{"compound": "HfZrTaS6", "space_group": "Cm", "system": "sheet, 2 layers", "method": "DFT (LDA)", "vacuum work function [eV]": 5.5}